DFT results

Compound; Symmetry; Functional; Result
K2Na5; C2/c, monoclinic; DFT-r2SCAN; volume of the unit cell (28 atoms) 1329 Å³
SrI2; R-3m; r2SCAN+D3(BJ); "volume of the unit cell (hexagonal axes) 413.2 Å³; number of formula units Z 3; volume per atom 45.91 Å³"
HfN (hafnium(III) nitride); P6_3mc, hexagonal; PET-OMAD-S (machine-learned potential); "volume of the unit cell 57.39 Å³; number of atoms in the cell 4"
B3CsS5; P1, triclinic; DFT-HSE06; "volume of the unit cell 217.4 Å³; number of atoms in the cell 9"
Cu6Pd12Te; R-3, rhombohedral; DFT-r2SCAN; "volume of the unit cell (hexagonal axes, Z = 3) 814.0 Å³; volume per atom 14.28 Å³"
Pd(IO3)2 (palladium(II) iodate); Pbca, orthorhombic; vdW-DF-cx; volume of the unit cell (Z = 4) 512.3 Å³
InNd4S9Sb; P4_32_12, tetragonal; DFT-PBEsol; volume of the unit cell (120 atoms) 2791 Å³
HfSe5W; I4mm, tetragonal; DFT-PBE; "volume of the unit cell 569.5 Å³; number of atoms in the cell 14"
Zr2NiAsP; P63/mmc; DFT-r2SCAN; volume of the unit cell (10 atoms) 167.2 Å³
InAl4P5; Cm; SevenNet-l3i5 (machine-learned potential); "volume of the unit cell 436.5 Å³; number of formula units Z 2"
BBeCu5F16Li; P1, triclinic; r2SCAN+rVV10; "volume of the unit cell 258.7 Å³; number of atoms in the cell 24"
FeGeN2; P6_3/mmc, hexagonal; DFT-HSE06; volume of the unit cell (Z = 2) 82.18 Å³